Computed values

| Compound | Symmetry | Functional | Electronic density of states at the Fermi level N(EF) [per eV per atom] |
|---|---|---|---|
| Au3Ni | I4/mmm | r2SCAN | 0.59 |
| La3Pd2Si3 | Cmcm | r2SCAN | 0.49 |
| Si3Ti2 | Fmmm | r2SCAN | 0.21 |
| Sc7As2Te2 | Imm2 | r2SCAN | 0.49 |
| NbPd6Sn | P4/mmm | r2SCAN | 0.51 |
| Zr4RhAl | I422 | r2SCAN | 0.80 |
| Al4PdRhSc2 | Amm2 | r2SCAN | 0.57 |
| Ag3Mg3Pd2 | P-62m | r2SCAN | 0.32 |
| GaMnPSr | P4/nmm | r²SCAN+rVV10 | 0.43 |
| Au2Ba6Pd | Pnnm | r2SCAN | 0.63 |
| Ba3Cu2Sb4Zn2 | P-3m1 | r²SCAN+rVV10 | 0.027 |
| Au7Ca2Cu | P-4m2 | r2SCAN | 0.42 |
| CaAu3Ga2 | P63/mmc | r2SCAN | 0.28 |
| CGe2Sc2Y2 | I4/mmm | r2SCAN | 0.056 |
| pyrite-type nickel diarsenide | Pa-3 | r2SCAN | 0.22 |
| ScNi5Al2 | I4/mmm | r2SCAN | 0.33 |
| Mn2Rh9Ir | P4/mmm | r2SCAN | 1.00 |
| AlAs3V12 | Pmmm | r2SCAN | 1.10 |
| NiSbP | P21/c | r2SCAN | 0.37 |
| NbV2Mo | Pmma | r2SCAN | 1.02 |
| CsCl-type LaHg | Pm-3m | r2SCAN | 1.06 |
| Ag2AlInLa4 | R-3m | r2SCAN | 0.84 |
| In2PdPt2 | C2/c | r2SCAN | 0.33 |
| Cl2PY2 | P-3m1 | r²SCAN+rVV10 | 0.24 |
| Au2HfMg | P4/mmm | r2SCAN | 0.48 |
| GaLa4Zn2 | R-3m | r2SCAN | 0.89 |
| Ti4AlGe7 | I-4m2 | r2SCAN | 0.22 |
| Ag4Sn | I4/m | r2SCAN | 0.26 |
| Ti2Rh9Sn | P4/mmm | r2SCAN | 0.78 |
| Pt6SbY | P4/mmm | r2SCAN | 0.36 |
| Mo6NiTe8 | P1 | r2SCAN | 0.23 |
| Fe5Ta | F-43m | r2SCAN | 0.58 |